{"formula": "Ga6LaNi3Pt", "sg": "Amm2", "xc": "r2SCAN+rVV10", "cell volume (Z = 2) [Å³]": 338.4}
{"formula": "LaZrF7", "sg": "P21", "xc": "DFT-r2SCAN", "unit cell volume (Z = 2) [Å³]": 313.7, "volume per atom [Å³]": 17.43}
{"formula": "Ga3InS4", "sg": "P3m1", "xc": "PET-MAD-S 1.6+D3(BJ) (machine-learned potential)", "unit cell volume [Å³]": 179.8, "number of formula units Z": 1}
{"formula": "Ag4Cu5", "sg": "I4/mmm", "xc": "MACE-MPA-0 (machine-learned potential)", "unit cell volume [Å³]": 265.4, "number of formula units Z": 2}